DFT results

Task: estimate the r2SCAN meta-GGA result for ZrMnSn (No. 194).
Answer: ε_2^inter(0.5 eV) 32, ε_2^inter(0.75 eV) 32, ε_2^inter(1 eV) 28, ε_2^inter(1.25 eV) 21, ε_2^inter(1.5 eV) 19 and ε_2^inter(2 eV) 17

Q: What does MACE-MPA-0 (machine-learned potential) give for CePt2Zn3 (No. 191)?
A: The Hill shear modulus is 44.65 GPa, the aggregate Young's modulus Y (VRH) is 118.0 GPa, the elastic tensor component C11 is 159.2 GPa, the elastic tensor component C12 is 70.99 GPa, the elastic tensor component C13 is 86.30 GPa and the elastic tensor component C33 is 197.3 GPa.

Q: What does GW (G0W0@HSE06) give for Ag3AsO4 (No. 218)?
A: The renormalisation factor Z at the valence-band maximum is 0.78 and the quasiparticle weight at the conduction band minimum is 0.84.

Q: What does GLLB-SC give for Na2InBiI6 (No. 146) (biaxially strained by -1% in the (0001) plane)?
A: The CBM effective mass is 0.81 mₑ.

Task: estimate the r2SCAN meta-GGA result for Sr2Sc4As3O2 (No. 139).
Answer: B_0 79 GPa

Q: What does MACE-MPA-0 (machine-learned potential) give for YHfGe (No. 129)?
A: The volume per atom is 22.8 Å3/atom.

Q: What does HSE06 with spin-orbit coupling where it matters, at 300 K give for K2Zn6O7 (No. 136)?
A: The HSE06 electron DOS mass is 0.31 mₑ.

Q: What does r2SCAN meta-GGA give for Ca2NiPd3Ge4 (P-4m2)?
A: The Ni 3d orbital occupancy per atom is 8.9, the nickel 3d band centre (filled states only, Fermi level at zero) is -1.86 eV, the Pd 4d orbital occupancy per atom is 9.3, the palladium 4d band centre (filled states only, Fermi level at zero) is -3.79 eV, the Ge 4s orbital occupancy per atom is 1.5 and the germanium 4s band centre (filled states only, Fermi level at zero) is -8.84 eV.

Q: What does HSE06 hybrid DFT give for the B-As pair (B_Si–As_Si) in zinc-blende SiGe (No. 216) (compositionally ordered alloy) (remark: As_Si–B_Si(0) can rearrange into a lower defect)?
A: The net magnetic moment of the defect with charge 0 is 0 Bohr magnetons.

Q: What does r2SCAN meta-GGA give for TmCoSi2 (No. 63)?
A: The volume per atom is 15.6 Å3/atom.

Q: What does r2SCAN+rVV10 shifted to the HSE06 gap give for Cs2Ag2BaCl6 (No. 12)?
A: The real part of the refractive index for E ∥ c at 589 nm is 1.70, the refractive index along the b axis at 589 nm is 1.71 and the refractive index n at 589 nm for polarisation normal to (100) is 1.76.

Task: estimate the DFT (PBEsol) result for the (0 0 1) facet of FePt3Ga (No. 15) (4.4 Å thick film).
Answer: electron work function 5.09 eV

Q: What does r2SCAN meta-GGA give for a neutral missing Ta atom in Ta6S (No. 2) (Wyckoff position 2i (0.0, 0.37, 0.29), Ta-rich limit)?
A: The ΔE_f without atomic relaxation is 3.25 eV and the change in net magnetic moment is 0.0 Bohr magnetons.

Q: What does r2SCAN+U shifted to the HSE06 gap give for Co3OF5 (Cm)?
A: The direct optical absorption onset E_onset at 10 μm⁻¹ is 2.98 eV and the optical absorption coefficient for vertical transitions at a wavelength of 589 nm is 0.00 per μm.

Q: What does r2SCAN+U give for SrCa3Cu2O6 (No. 8)?
A: The Cu 3d orbital occupancy per atom is 9.3, the barycentre of the filled part of the Cu 3d band referenced to the valence band edge E_v is -4.09 eV, the O 2p orbital occupancy per atom is 5.3 and the barycentre of the filled part of the O 2p band referenced to the valence band edge E_v is -2.39 eV.

Q: What does r2SCAN+rVV10 give for CsMgCl3 (No. 194)?
A: The Cs root mean square displacement (1D RMSD) at 0 K is 0.052 angstrom, the Mg root mean square displacement (1D RMSD) at 0 K is 0.061 angstrom and the Cl root mean square displacement (1D RMSD) at 0 K is 0.061 angstrom.